Computed values

Crystal & Space group & Functional & Remark & Result \\
\hline
Ba$_{4}$Mo$_{3}$O$_{10}$ & I4/mmm, no. 139 & r2SCAN+U & - & net moment per formula unit 0.00 μB \\
monoclinic disilver telluride & - & r2SCAN+rVV10 & - & total magnetic moment per formula unit 0.00 μB \\
MgTe$_{7}$ & C2, no. 5 & r²SCAN & - & net moment per formula unit 0.00 μB \\
Cr$_{2}$VS$_{4}$ & Pbam, no. 55 & r²SCAN & - & magnetic moment per formula unit 0.00 μB \\
KBCN & Ima2, no. 46 & r2SCAN+rVV10 & - & net magnetic moment 0.00 μB per formula unit \\
Ir2MnSi & Fm-3m & PBE & - & total magnetic moment 4.99 μB/formula unit \\
MgMnTeO6 & P312 & PBEsol & not the ground state & total spin moment 3.00 μB per formula unit \\
Dy$_{15}$SbO$_{24}$ & R3, no. 146 & r²SCAN & 4f moments left out & total spin moment per formula unit 0.00 μB \\
Sc$_{11}$TiCo$_{7}$B$_{16}$ & P6/mmm, no. 191 & r²SCAN & the magnetic order is undecided & net magnetic moment 9.82 μB per formula unit \\
Cs$_{2}$Hg$_{2}$S$_{3}$ & Amm2, no. 38 & r²SCAN & - & total spin moment per formula unit 0.00 μB \\
HfRuRh2 & P3121 & r²SCAN & - & magnetic moment per formula unit 0.00 μB \\
GeW$_{2}$O$_{6}$ & Pbcn, no. 60 & r2SCAN+U & - & total magnetic moment 0.00 μB/formula unit \\